Calculated properties

At the PBE+SOC level, Na2CdPb (space group F-43m) shows a cell volume V (16 atoms) of 426.1 Å³ and a volume per atom of 26.63 Å³.
At the DFT-PBEsol level, RhCo$_4$Ta$_3$ (space group #65) shows a cell volume V (Z = 2) of 211.1 Å³.
According to PET-OMat-S (machine-learned potential), Cu$_4$MgCaSr$_2$P$_4$ (space group #12) has a cell volume V (Z = 2) of 453.8 Å³.
According to SCAN+rVV10, YScSb2 (space group R-3m) has a cell volume V (hexagonal axes, Z = 3) of 326.0 Å³.